r2SCAN run on YNb3O6 in R32 finished: bulk modulus B0 = 170 GPa
r2SCAN+rVV10 with HSE06 band edges run on TiH2(112)/monoclinic Ga2O3(100) contact (remark: this method failed a lab check: a barrier's change between two metals on one substrate) finished: Schottky barrier height for electrons = -0.14 eV, Schottky barrier height for holes = 4.31 eV
r2SCAN run on WRu3 in Pmmn, (0 1 0) surface plane, WRu-terminated, with 2 Ru beneath and, on the other side, terminated by 2 Ru, with WRu beneath finished: mean surface energy γ = 3.32 J m-2, mean tensile surface stress averaged over in-plane directions = 2.6 N/m
r2SCAN run on TaNbTi2C3 in R3m, using the TaNbW2C3 cell parameters finished: average DOS within approximately ±0.2 eV of the Fermi level = 0.470 states/eV per atom
r2SCAN+D3(BJ) run on Au2GeSe3 in Cmc2_1, biaxially strained by -0.75% in the (100) plane finished: me* = 0.34 mₑ
r2SCAN run on RhPdGa in I4mm finished: average volume of rhodium atoms by Bader partitioning = 15.9 Å^3, average volume of palladium atoms by Bader partitioning = 15.9 Å^3, average volume of gallium atoms by Bader partitioning = 10.6 Å^3
r2SCAN+rVV10 shifted to the HSE06 gap run on RuBrCl5 in C2/c finished: refractive index extrapolated to infinite wavelength = 2.45, clamped-ion dielectric permittivity ε(∞) = 5.98, n at 589 nm = 3.14, birefringence in the long-wavelength limit = 0.460, optical birefringence at 589 nm = 1.122, direct absorption edge (α = 1 μm⁻¹) = 1.93 eV
r2SCAN run on BaEr4Si5O17 in P2_1/m finished: 5p orbital population per Ba atom (occupied states) = 5.9, occupied Ba 5p band centre relative to the VBM = -10.28 eV, 5d orbital population per Er atom (occupied states) = 1.2, occupied Er 5d band centre relative to the VBM = -2.80 eV, 3p orbital population per Si atom (occupied states) = 0.9, occupied Si 3p band centre relative to the VBM = -3.93 eV
r2SCAN run on CuInSeS in I2_12_12_1 finished: √⟨u²⟩ per Cartesian component for Cu at 298 K = 0.134 Å, √⟨u²⟩ per Cartesian component for In at 298 K = 0.107 Å, √⟨u²⟩ per Cartesian component for Se at 298 K = 0.102 Å, √⟨u²⟩ per Cartesian component for S at 298 K = 0.102 Å
r2SCAN+rVV10 run on tunisite (NaCa2Al4(CO3)4(OH)8Cl) finished: me* (DOS) = 0.64 mₑ, Nc at 300 K = 1.3e+19 per cm³, spacing of the two lowest CBs = 0.26 eV, effective mass of holes = 6.7 mₑ, density-of-states mass md* for holes = 8.8 mₑ, valence band effective density of states Nv at 300 K = 6.5e+20 per cm³
r2SCAN+U shifted to the HSE06 gap run on LaBi3Cr4O12 in Pm finished: refractive index extrapolated to infinite wavelength = 2.45, clamped-ion dielectric permittivity ε(∞) = 6.01, n at 589 nm = 2.55, birefringence in the long-wavelength limit = 0.024, optical birefringence at 589 nm = 0.026, Vd = 20
r2SCAN run on OsBe3 in I4/mmm finished: formation enthalpy = -0.33 eV atom⁻¹